DFT results

crystal  symmetry  case  method  result
α-lithium oxide  -  n-type conduction  PBEsol on HSE06 bands  density of states mass of all valleys at 300 K 1.1 m_e; effective density of states at 300 K 2.8 ×10¹⁹ per cm³; modelled Seebeck coefficient at 1e18 per cm3 at 300 K -460 μV/K; modelled highest power factor at 300 K 29 μW/(cm K²); electronic permittivity 2.70; static permittivity 7.0
ordered Hf0.5Zr0.5Se0.75S0.5Te0.75  Pm, monoclinic  -  HSE06+D3(BJ)  density of states within about 0.4 eV of the Fermi level 0.105 states/eV per atom
Y2PtCu3  Pmm2, orthorhombic  -  r2SCAN  states at the Fermi level per eV per atom of its element (Y 4d) 0.96; states at the Fermi level per eV per atom of its element (Pt 5d) 0.19; states at the Fermi level per eV per atom of its element (Cu 3d) 0.090
KGd(SeO4)2  P-3m1, trigonal  -  r²SCAN shifted to the HSE06 gap  refractive index at 589 nm (across c) 1.63; refractive index at 589 nm (along c) 1.67
Rb4AcPa3O12  Im-3m, cubic  -  r2SCAN  net magnetic moment 0.03 μB per atom
ZnNi2Se3  P-3m1  -  r2SCAN  states at the Fermi level 0.17 per eV per atom
U2VSe6  C2/m, monoclinic  -  r²SCAN+rVV10  net magnetic moment 0.56 μB per atom
BaIn2  Imma, orthorhombic  -  r2SCAN  shear modulus 25 GPa; Young's modulus 60 GPa